GeO8Pb6 (space group P63mc, No. 186)
functional: DFT-r2SCAN
density: 7.59 g/cc
energy relative to competing phases: 3 meV/atom
atomisation energy per atom: 4.28 eV atom⁻¹

SbTaTi2 (space group P42/mmc, No. 131)
functional: DFT-r2SCAN
density: 9.21 g/cc
atomisation energy per atom: 5.28 eV atom⁻¹
N(E_F): 0.889 per eV per atom

Hf7Ni3S14 (space group P-3, No. 147)
functional: DFT-PBEsol
density: 7.12 g/cc
energy relative to competing phases: 25 meV/atom
N(E_F): 0.19 per eV per atom

KS2Y (space group P-3m1, No. 164)
functional: DFT-HSE06
density: 3.040 g/cc
nearest-neighbor distance averaged over all atoms: 2.880 Å
unit-cell parameter a: 4.002 Å
unit-cell edge length c: 7.567 Å
average distance from the Y site to its 6 nearest neighbors: 2.759 Å